Simulation summary

r²SCAN run on monoclinic Ca₆Al₂O (C2/m, No. 12), (311̄) slab, top layer Ca, then Ca and Ca finished: tensile surface stress τ averaged over in-plane directions = 0.9 N/m
HSE06 run on tetragonal ordered Mg₀.₅Zn₀.₅Te (I4̄2d, No. 122), Zn-site vacancy (remark: further charges may be stable) finished: (-/2-) CTL above the VBM = 0.90 eV, (-/2-) CTL below the CBM = 1.89 eV
r²SCAN run on tetragonal SrAu₈Zn₄ (I4/mmm, No. 139) finished: K_0 = 112 GPa
r2SCAN+rVV10 run on tetragonal Nb₄O₅(100)/hexagonal magnesium(0001) stack, lattice match 3 finished: ideal work of separation = 2.25 J m-2, minimum atom–atom distance between film and substrate = 1.93 angstrom, work function difference (Nb₄O₅ minus Mg) = 0.240 eV
r²SCAN run on tetragonal Mn₃Co₇ (P4/mmm, No. 123), (101) slab, t_film = 9.6 Å (remark: not the ground state; doubtful) finished: workfunction = 4.32 eV
r²SCAN run on LiBa2OsN4 (P21/m) finished: mean atoms-in-molecules (AIM) basin volume for Li = 3.5 Å^3, mean atoms-in-molecules (AIM) basin volume for Ba = 25.1 Å^3, mean atoms-in-molecules (AIM) basin volume for Os = 13.6 Å^3, mean atoms-in-molecules (AIM) basin volume for N = 17.6 Å^3
r2SCAN+rVV10 run on monoclinic RbKHgCl₄ (P2₁/m, No. 11) finished: 3p-projected electron count per Cl site in the occupied bands = 5.7, Cl 3p-band center vs. VBM (occupied states) = -1.24 eV
r²SCAN run on orthorhombic Ir₂Si (Pnma, No. 62) finished: ΔV_ZP/V_static = 0.31 % of volume, average atomic volume at room temperature = 13.55 Å³/atom, density at room temperature = 16.85 g/cm3, static-lattice bulk modulus = 300 GPa, incompressibility at 0 K = 296 GPa, incompressibility at room temperature = 290 GPa; vs measured: density = 17.066 g/cm³ (X-ray)
vdW-DF-cx run on tetragonal WP (I4₁md, No. 109) finished: electronic density of states near the Fermi level (within about 0.2 eV) = 0.540 states/eV per atom, avg. Fermi velocity v_F = 4.725 10⁵ m/s
r²SCAN run on monoclinic Cs₂W(O₂)₄ (P2₁/c, No. 14) finished: conduction-band effective mass = 20.00 m_0
r²SCAN run on monoclinic Ti₂W (P2₁/m, No. 11), (010) slab, t_film = 8.9 Å finished: workfunction = 4.37 eV
HSE06 run on tetragonal BiAl₂Se₄ (P4/nnc, No. 126), Cl substitutional on Se finished: (+/-) CTL above the VBM = 2.21 eV, (+/-) CTL below the CBM = 0.81 eV
r2SCAN+rVV10 shifted to the HSE06 gap run on monoclinic C₅H₁₂F₅N₂P (Cc, No. 9) finished: long-wavelength index of refraction = 1.56, electronic contribution to the dielectric constant = 2.43, index of refraction at 589 nm = 1.58, long-wavelength birefringence = 0.140, optical anisotropy Δn (589 nm) = 0.160, Abbe value = 41
TASK run on triclinic Cd₃Hg₃Se₂Te₄ (P1, No. 1) finished: calculated width of the largest electronic gap close to E_F = 0.929 eV, calculated HOMO-LUMO gap = 0.929 eV
r2SCAN+rVV10 run on tetragonal Cu₂MgSnTe₄ (I4̄, No. 82) finished: electric field gradient (EFG) V_zz at tellurium nuclei = 43.4 ×10²¹ V/m², asymmetry parameter η of the Te EFG tensor = 0.13
HSE03 run on YZn2Si2 (C2/m), on the lattice of YAl2Si2 finished: electronic density of states near the Fermi level (within about 0.2 eV) = 0.255 states/eV per atom